{"compound": "CoCr₃(111) surface", "space_group": "Pm3̄n, #223", "system": "top layer Co, then 3 Cr", "method": "r²SCAN", "vacuum work function [eV]": 4.16}